Simulation summary

According to r2SCAN-L, VB2 (R-3m) has a conventional cell volume (hexagonal axes) of 79.56 Å³ and a number of atoms in the cell of 9.
At the GAM level, Pb₂Ba₂P₂O (I4/mmm) shows a volume of the conventional unit cell of 416.8 Å³ and a number of atoms in the cell of 14.
At the r2SCAN+rVV10 level, Sm₂Hg₂W₃O₁₆S (P1) shows a unit cell volume of 370.3 Å³ and a number of atoms in the cell of 24.
According to DFT-r2SCAN, the magnesium copper antimonide Mg₂Cu₃Sb (P3̄m1) has a unit cell volume of 97.28 Å³ and a number of formula units Z of 1.
At the DFT-PBEsol level, intermetallic Mo₁₂IrPt₃ (Fm3̄) shows a cell volume of 972.9 Å³, a number of atoms in the cell of 64 and a volume per atom of 15.20 Å³.
At the DFT-r2SCAN level, aluminum shows a volume of the conventional unit cell of 63.19 Å³, a number of atoms in the cell of 4 and a volume per atom of 15.80 Å³.
At the r2SCAN+rVV10 level, witherite (barium carbonate) (Pnma) shows a unit cell volume of 298.2 Å³, a number of formula units Z of 4 and a volume per atom of 14.91 Å³.
According to DFT-r2SCAN, Sc4PtZnGa2 (R-3m) has a cell volume V (hexagonal axes, Z = 3) of 441.4 Å³.
At the HSE12s level, intermetallic Sc₄ZrAg₅ (P4/mmm) shows a unit cell volume (10 atoms) of 203.7 Å³.
According to DFT-r2SCAN, ZrC (P63mc) has a cell volume V of 122.7 Å³, a number of atoms in the cell of 8 and a volume per atom of 15.33 Å³.
At the PET-OMAD-S (machine-learned potential) level, Al₆In₂Sb₅As₃ (P3m1) shows a unit-cell volume of 447.9 Å³, a number of formula units Z of 1 and a volume per atom of 27.99 Å³.
According to optB88-vdW, tungsten digermanide (I4/mmm) has a volume of the conventional unit cell of 95.34 Å³ and a number of atoms in the cell of 6.